At the r2SCAN+U level, Tl3NpF7 (Cm) shows a unit cell volume of 447.7 Å³, a number of atoms in the cell of 22 and a volume per atom of 20.35 Å³.
According to HSE06 hybrid DFT, TaMoN2 (Pmma) has a unit cell volume of 81.23 Å³ and a number of formula units Z of 2.
At the r2SCAN meta-GGA level, FeNi2Sn2 (P3m1) shows a unit cell volume of 79.75 Å³ and a number of formula units Z of 1.
According to r2SCAN meta-GGA, Lu2Fe3Si (R-3m) has a unit cell volume (hexagonal axes) of 279.5 Å³ and a number of atoms in the cell of 18.
At the r2SCAN+U level, TlMo(AsO4)2 (P-1) shows a unit cell volume of 188.8 Å³ and a number of atoms in the cell of 12.
According to r2SCAN+rVV10, C15H10ClNO2 (P-1) has a unit cell volume (58 atoms) of 592.2 Å³ and a volume per atom of 10.21 Å³.
At the r2SCAN meta-GGA level, PdPtSe2 (Pmmm) shows a unit cell volume of 87.12 Å³ and a number of formula units Z of 1.
At the r2SCANh level, GdInO3 (P63cm) shows a unit cell volume of 429.6 Å³ and a number of atoms in the cell of 30.
According to DFT (PBEsol), CsAg2I3 (Immm) has a unit cell volume of 438.3 Å³ and a number of formula units Z of 2.
At the r2SCAN meta-GGA level, AgMgF4 (P21/c) shows a unit cell volume (Z = 2) of 150.1 Å³.
According to MACE-MPA-0 (machine-learned potential), Al2O3 (Pnnm) has a unit cell volume (10 atoms) of 139.0 Å³.
According to PET-OMAD-S (machine-learned potential), Ag2CdNI (P4/mmm) has a unit cell volume (Z = 1) of 94.93 Å³ and a volume per atom of 18.99 Å³.